Ba2Ac3As4 [No. 12] by r2SCAN meta-GGA => volume of the conventional unit cell 696.4 Å³, number of atoms in the cell 18
Hf6MoAl [I4/mmm] by DFT (PBEsol) => volume of the conventional unit cell 315.9 Å³, number of atoms in the cell 16